DFT-LDA run on triclinic CuAgIn2S2Se2 (P1) finished: unit cell volume (8 atoms) = 188.5 Å³
r2SCAN+rVV10 run on titanium nitride (TiN) finished: unit cell volume (8 atoms) = 75.40 Å³
r2SCAN+rVV10 run on TlCo3S5 (P21/m) finished: unit cell volume = 297.7 Å³, number of atoms in the cell = 18, volume per atom = 16.54 Å³
r2SCAN meta-GGA run on rhombohedral Nb-Rh-In compound Nb2Rh3In2 (R-3m) finished: unit cell volume (hexagonal axes, 21 atoms) = 378.8 Å³
DFT (PBEsol) run on SnPb2Si3Ge6 (P31m) finished: unit cell volume = 306.9 Å³, number of formula units Z = 1, volume per atom = 25.57 Å³
r2SCAN meta-GGA run on PaTaTc2 (Fm-3m) finished: unit cell volume (Z = 4) = 286.7 Å³
r2SCAN meta-GGA run on rhombohedral Ca-In-Al compound Ca5In6Al9 (R-3m) finished: unit cell volume (hexagonal axes) = 1330 Å³, number of formula units Z = 3
r2SCAN+rVV10 run on tetragonal Ni-In-Sn-Bi compound Ni4In2SnBi5 (P-42m) finished: unit cell volume = 266.4 Å³, number of formula units Z = 1
AM05 run on rhombohedral Ba-La-Co compound BaLa2Co (R-3m) finished: unit cell volume (hexagonal axes, 12 atoms) = 423.1 Å³, volume per atom = 35.26 Å³
r2SCAN+rVV10 run on orthorhombic silver telluride (Ag2Te3) (P2_12_12) finished: unit cell volume (Z = 2) = 280.6 Å³
SevenNet-0 (machine-learned potential) run on tetragonal Ni-Ag-Cu compound NiAgCu5 (I4mm) finished: unit cell volume = 175.7 Å³, number of formula units Z = 2, volume per atom = 12.55 Å³
DFT (PBEsol) run on trigonal Ge2SnS2Se (P3m1) finished: unit cell volume (Z = 1) = 129.7 Å³
r2SCAN+rVV10 run on CuCoCr2Te6 (Imma) finished: unit cell volume (80 atoms) = 1958 Å³
r2SCAN+D4 run on trigonal Ga2SbS2 (P-3) finished: unit cell volume (60 atoms) = 1483 Å³
r2SCAN+rVV10 run on hexagonal iron lead antimonide (Fe3PbSb2) (P-6m2) finished: unit cell volume (6 atoms) = 116.6 Å³, volume per atom = 19.43 Å³
DFT (PBEsol) run on tetragonal Zr2CN (P4/mmm) finished: unit cell volume (4 atoms) = 49.03 Å³
r2SCAN+rVV10 run on triclinic C9H12N2O3S (P-1) finished: unit cell volume = 509.8 Å³, number of atoms in the cell = 54
EAM (force field) run on hcp Au (P6_3/mmc) finished: unit cell volume (2 atoms) = 34.06 Å³
DFT (PBEsol) run on Mg3ZnS4 (R-3m) finished: unit cell volume (hexagonal axes, 24 atoms) = 408.0 Å³, volume per atom = 17.00 Å³
r2SCAN meta-GGA run on tetragonal Mn-Pd compound Mn11Pd21 (P4/mmm) finished: unit cell volume (32 atoms) = 474.9 Å³, volume per atom = 14.84 Å³
DFT (PBEsol) run on Ta2Te2Se (Pm) (remark: doubtful: the cell's symmetry or starting geometry may have kept it from a lower structure) finished: unit cell volume = 244.0 Å³, number of formula units Z = 2
DFT (PBEsol) run on cubic Hf-Re-Zn compound Hf2ReZn (Fm-3m) finished: unit cell volume = 276.2 Å³, number of atoms in the cell = 16
r2SCAN meta-GGA run on hexagonal strontium aluminum germanide (SrAlGe) (P-6m2) finished: unit cell volume = 76.45 Å³, number of atoms in the cell = 3, volume per atom = 25.48 Å³
rSCAN run on tetragonal Ta-Ag-Al compound TaAgAl2 (P4/mmm) finished: unit cell volume = 65.54 Å³, number of atoms in the cell = 4
DFT (PBE) run on hexagonal Lu-Pd-Pb compound LuPdPb (P-62m) finished: unit cell volume = 201.3 Å³, number of formula units Z = 3
r2SCAN+rVV10 run on C21H23NO5S (P1) finished: unit cell volume (Z = 1) = 487.1 Å³, volume per atom = 9.550 Å³
DFT (PBEsol) run on monoclinic Ge3Si3C2 (Cm) finished: unit cell volume = 245.7 Å³, number of formula units Z = 2
optB86b-vdW run on hexagonal Y-Ag-Ga compound YAgGa (P-6m2) finished: unit cell volume = 124.2 Å³, number of formula units Z = 2, volume per atom = 20.69 Å³
r2SCAN meta-GGA run on hexagonal Sc2SeS (P6_3/mmc) finished: unit cell volume = 151.3 Å³, number of atoms in the cell = 8, volume per atom = 18.91 Å³
BLYP run on tetragonal thallium copper zirconium nitride (TlCuZrN2) (P-4m2) finished: unit cell volume = 98.51 Å³, number of atoms in the cell = 5, volume per atom = 19.70 Å³
HSE12+SOC run on β-CdP2 (P43212) finished: unit cell volume = 559.5 Å³, number of formula units Z = 8, volume per atom = 23.31 Å³
BEEF-vdW run on rhombohedral LaFeO3 (remark: doubtful) finished: unit cell volume (hexagonal axes) = 360.4 Å³, number of formula units Z = 6